First-principles data

r2SCAN gives Ba4GeSi (R-3m) an elastic constant (C11) of 37.2 GPa, an elastic constant (C12) of 12.7 GPa, an elastic constant (C13) of 17.0 GPa, an elastic constant (C33) of 32.9 GPa, an elastic constant (C44) of 16.5 GPa and an elastic constant (C14) of 6.0 GPa.
r²SCANh predicts that AlGa₂₆N₂₇ (Fm-3m) has a density of 7.38 g/cm³ and an energy above competing phases of 469 meV/atom.
r²SCAN + SOC predicts that NbPt₂Sn₂Y (Pmn2₁) (remark: The undoped crystal's own electrons and holes change the coefficient by 10 μV/K or more up to 10¹⁸ per cm³ at 600 K and up to 10¹⁹ at 900 K, and the second set's often at heavier doping and lower temperature too. Those values, of which some even have their sign reversed, hang on the gap, and on giving electrons and holes the same relaxation time. HSE06 gives these bands a gap of 0.93 eV) has a undoped Seebeck coefficient (300 K) of -133 μV/K, a undoped Seebeck coefficient (600 K) of -87 μV/K and a undoped Seebeck coefficient (900 K) of -74 μV/K.
r2SCAN predicts that Ho₂O₆Rb₃Tb (C2/m) has a mean electron effective mass of 0.58 m_e.